Computed values

Crystal  Functional  Remark  Result
rock-salt KF (100)/orthorhombic LaOS (110)  r²SCAN+rVV10  -  work of separation 0.620 J m-2; minimum interfacial distance 2.41 Å; interface dipole (ID) -1.11 eV
monoclinic Cu$_{2}$SiS$_{3}$ (010)/cubic InSb (110)  r²SCAN+rVV10  -  work of separation 0.381 J m-2; minimum interfacial distance 2.60 Å; interface dipole (ID) 0.885 eV
L-Mg$_{2}$NF (001)/tetragonal Ca$_{4}$As$_{2}$O (001)  r²SCAN+rVV10  -  work of separation 0.79 J m-2; minimum interfacial distance 2.31 Å; interface dipole (ID) -0.50 eV
tetragonal LaOF (001)/cubic ScPdSb (100)  r²SCAN+rVV10  -  work of separation 1.28 J m-2; minimum interfacial distance 2.07 Å; interface dipole (ID) -0.877 eV
P42/mnm TaO2(101) on Fd-3m MgAl2O4(111), fit 2  r²SCAN+rVV10  this method failed a lab check: work of separation  work of separation 2.70 J m-2
cubic ZrN (100)/C15 MgCu$_{2}$ (100), fit 2  r²SCAN+rVV10  -  work of separation 2.02 J m-2; minimum interfacial distance 2.23 Å; CPD -2.16 eV
TiN (001)/Mo-terminated SrMoO$_{3}$ (001)  r²SCAN+rVV10  this method failed its lab check  work of separation 2.14 J m-2; adhesion work (no more than twice the surface energy of the metal) 2.14 J m-2
trigonal Nd$_{2}$O$_{2}$Se (0001)/rhombohedral Al$_{2}$O$_{3}$ (0001)  r²SCAN+rVV10  -  work of separation 1.84 J m-2; minimum interfacial distance 1.79 Å; interface dipole (ID) -0.991 eV
bilayer Bi2Te3  r²SCAN+rVV10  this method failed a lab check: work of separation  work of separation 0.30 J m-2
Pm-3m MgAg(110) on I4/mmm TiAl3(112), fit 4  r²SCAN+rVV10  -  work of separation 2.07 J m-2; minimum interfacial distance 2.59 Å; CPD -0.0474 eV
antifluorite Na$_{2}$O (111)/orthorhombic MgTi$_{2}$O$_{5}$ (001)  r²SCAN+rVV10  -  work of separation 1.12 J m-2; minimum interfacial distance 2.01 Å; interface dipole (ID) -2.42 eV
orthorhombic ZrPtGe (100)/anti-ThCr2Si2-type Gd$_{2}$BiO$_{2}$ (001)  r²SCAN+rVV10  -  work of separation 3.33 J m-2; minimum interfacial distance 2.76 Å; CPD -1.46 eV
tetragonal Co$_{2}$B (101)/rhombohedral Bi (01$\bar{1}$2)  r²SCAN+rVV10  -  work of separation 1.92 J m-2; minimum interfacial distance 2.56 Å; CPD 0.53 eV
monoclinic Cu$_{2}$GeS$_{3}$ (010)/perovskite GdGaO$_{3}$ (100)  r²SCAN+rVV10  -  work of separation 1.26 J m-2; minimum interfacial distance 1.87 Å; interface dipole (ID) 1.62 eV
orthorhombic FeAl$_{6}$ (001)/cubic BaSnO$_{3}$ (110)  r²SCAN+rVV10  this method failed a lab check: work of separation  work of separation 2.79 J m-2
CoAl (110)/MoSi-terminated Mo$_{5}$Si$_{3}$ (110)  r²SCAN+rVV10  -  work of separation 4.02 J m-2; adhesion work (no more than twice the surface energy of the metal) 4.02 J m-2; angle of contact 60 degrees; interfacial separation 1.91 Å
trigonal SrGeTeO$_{6}$ (11$\bar{2}$2)/chalcopyrite AgAlTe$_{2}$ (101)  r²SCAN+rVV10  -  work of separation 1.04 J m-2; minimum interfacial distance 1.73 Å; interface dipole (ID) -0.107 eV
Cmc21 WP2(021) on P42/m La2Pd2O5(111)  r²SCAN+rVV10  this method failed a lab check: work of separation  work of separation 2.28 J m-2
I4/mcm Nb5Ge3(110) on Pca21 ZrO2(110)  r²SCAN+rVV10  this method failed a lab check: work of separation  work of separation 2.44 J m-2
rock-salt NaI (110)/cubic GaAs (110)  r²SCAN+rVV10  -  work of separation 0.259 J m-2; minimum interfacial distance 2.78 Å; interface dipole (ID) -0.415 eV
rhombohedral KNdTe$_{2}$ (10$\bar{1}$4)/tetragonal LaOBr (001)  r²SCAN+rVV10  -  work of separation 0.238 J m-2; minimum interfacial distance 3.45 Å; interface dipole (ID) 0.225 eV
cubic SrF$_{2}$ (111)/trigonal La$_{2}$O$_{3}$ (0001)  r²SCAN+rVV10  -  work of separation 1.24 J m-2; minimum interfacial distance 2.48 Å; interface dipole (ID) 0.294 eV
hexagonal Ti$_{2}$AlC (0001)/rock-salt MgO (100)  r²SCAN+rVV10  this method failed a lab check: work of separation  work of separation 0.801 J m-2
orthorhombic BaPd (010)/antifluorite K$_{2}$S (110), fit 3  r²SCAN+rVV10  this method failed a lab check: work of separation  work of separation 0.385 J m-2